1. Ga3Pt4TiY2 (space group P-4m2, tetragonal): r2SCAN DOS at E_F 0.68 per eV per atom
2. GeNiTe4 (space group P2/m, monoclinic): r2SCAN+rVV10 DOS at E_F 0.58 per eV per atom
3. LaPt3Ga4 (space group P4/mmm): r2SCAN DOS at E_F 0.48 per eV per atom
4. Ca2NZn (space group Cmcm, orthorhombic): r2SCAN DOS at E_F 0.35 per eV per atom
5. AuCd3Li8 (space group Cm, monoclinic): r2SCAN DOS at E_F 0.35 per eV per atom
6. GaRh2Ta (space group I4/mmm, tetragonal): r2SCAN DOS at E_F 0.28 per eV per atom
7. Ir3Ni2V3 (space group Immm, orthorhombic): r2SCAN DOS at E_F 0.85 per eV per atom
8. La12Ru6In (space group Im-3): r2SCAN DOS at E_F 0.95 per eV per atom